scandium iridium hydride ScIrH$_3$ (#63), 193Ir Mössbauer parameters / r2SCAN / chemical isomer shift of Ir relative to iridium metal 0.45 mm/s
intermetallic Ti$_4$MnIr (#123), 193Ir Mössbauer parameters / r2SCAN / chemical isomer shift of Ir relative to iridium metal 1.45 mm/s
intermetallic HfTiIr$_2$ (#63), 193Ir Mössbauer parameters / r2SCAN / chemical isomer shift of Ir relative to iridium metal 1.29 mm/s
barium protactinium iridium oxide Ba$_2$PaIrO$_6$ (#225), 193Ir Mössbauer parameters / r2SCAN / chemical isomer shift of Ir relative to iridium metal -2.04 mm/s / electric quadrupole splitting at the iridium nucleus 0.00 mm/s
iridium silicide Ir$_2$Si (#225), 193Ir Mössbauer parameters / r2SCAN / chemical isomer shift of Ir relative to iridium metal -0.22 mm/s / electric quadrupole splitting at the iridium nucleus 0.00 mm/s
lutetium iridium germanide LuIrGe (#62), 193Ir Mössbauer parameters / r2SCAN / chemical isomer shift of Ir relative to iridium metal -0.02 mm/s
V6MoIr (Amm2), 193Ir Mössbauer spectrum / r2SCAN / chemical isomer shift of Ir relative to iridium metal 2.08 mm/s
strontium copper iridium oxide SrCuIrO$_5$ (#15), 193Ir Mössbauer parameters / r2SCAN / chemical isomer shift of Ir relative to iridium metal 0.63 mm/s
intermetallic CoIrBi$_6$ (#12), 193Ir Mössbauer parameters / r²SCAN+rVV10 / chemical isomer shift of Ir relative to iridium metal -0.58 mm/s
intermetallic Y$_2$RhIrGa$_4$ (#38), 193Ir Mössbauer parameters / r2SCAN / chemical isomer shift of Ir relative to iridium metal 0.43 mm/s
intermetallic RuIr$_2$Ga$_4$ (#139), 193Ir Mössbauer parameters / r2SCAN / chemical isomer shift of Ir relative to iridium metal -0.76 mm/s
intermetallic W$_2$RhIr (#47), 193Ir Mössbauer parameters / r2SCAN / chemical isomer shift of Ir relative to iridium metal 0.90 mm/s
strontium iridium germanide SrIrGe (#187), 193Ir Mössbauer parameters / r2SCAN / chemical isomer shift of Ir relative to iridium metal 0.97 mm/s
Ba₆IrBi₂ (P2₁/c, no. 14), Mössbauer signal from 193Ir nuclei / r²SCAN+rVV10 / chemical isomer shift of Ir relative to iridium metal 3.37 mm/s
Nb3Fe8Ir (P3m1), 193Ir Mössbauer spectrum / r2SCAN / chemical isomer shift of Ir relative to iridium metal 0.43 mm/s
rhodium iridium germanide RhIrGe$_2$ (#31), 193Ir Mössbauer parameters / r2SCAN / chemical isomer shift of Ir relative to iridium metal -0.57 mm/s